Simulation summary

With r2SCAN, we obtain for hexagonal N2WZn (space group P63mc, no. 186) a total magnetic moment of 0.00 μB per formula unit.

Calculations on cubic Na3O4P (space group P-43n, no. 218) with r2SCAN yield a total magnetic moment of 0.00 μB per formula unit.

With r2SCAN, we obtain for orthorhombic RhV (space group Cmmm, no. 65) (remark: the magnetic order is undecided) a total magnetic moment of 0.00 μB per formula unit.

Calculations on monoclinic Ga7InN8 (space group Cm, no. 8) with r2SCAN yield a total magnetic moment of 0.00 μB per formula unit.

Calculations on La2Fe5Ir12 (space group R-3m) with r2SCAN (remark: the magnetic order is undecided) yield a total magnetic moment of 5.03 μB per formula unit.

Calculations on hexagonal HNaS (space group P63mc, no. 186) with r²SCAN+rVV10 yield a total magnetic moment of 0.00 μB per formula unit.

With r2SCAN, we obtain for AlPO4 (space group P-421c) a total magnetic moment of 0.00 μB per formula unit.

With r²SCAN+U, we obtain for NdFeO3 (space group Pnma) (remark: 4f moments left out) a total magnetic moment of 0.00 μB per formula unit.

With PBEsol+SOC, we obtain for monoclinic Fe2NiPd3 (space group C2/m, no. 12) (remark: another spin order may be lower) a total magnetic moment of 7.65 μB per formula unit.

With r2SCAN, we obtain for orthorhombic Ba6Ca2Sr (space group Fmmm, no. 69) a total magnetic moment of 0.5 μB per formula unit.

Calculations on tetragonal As2CaCo (space group P4/nmm, no. 129) with r2SCAN yield a total magnetic moment of 0.00 μB per formula unit.

Calculations on MoPI (space group P-6m2) with r²SCAN+rVV10 (remark: another spin order may be lower) yield a total magnetic moment of 1.13 μB per formula unit.

Calculations on Na7Mn2Cl8F3 (space group R-3m) with r2SCAN yield a total magnetic moment of 0.00 μB per formula unit.

Calculations on tetragonal FeO6Ra2Ta (space group P4/mmm, no. 123) with PBE+U yield a total magnetic moment of 0.00 μB per formula unit.

With r²SCAN+rVV10, we obtain for orthorhombic AgHg2ITe2 (space group Imm2, no. 44) a total magnetic moment of 0.00 μB per formula unit.

Calculations on tetragonal CoCuRbTe2 (space group I-4m2, no. 119) with PBEsol (remark: another spin order may be lower) yield a total magnetic moment of 1.78 μB per formula unit.

Calculations on orthorhombic FeLiO4Zr (space group Imma, no. 74) with r2SCAN yield a total magnetic moment of 0.00 μB per formula unit.

Calculations on orthorhombic AlGa3Ir2Mn4Pt2Rh4 (space group Fmm2, no. 42) with N12 (remark: another spin order may be lower) yield a total magnetic moment of 17.71 μB per formula unit.

Calculations on Zn2Sn2SbP3 (space group C2) with r²SCAN+rVV10 yield a total magnetic moment of 0.00 μB per formula unit.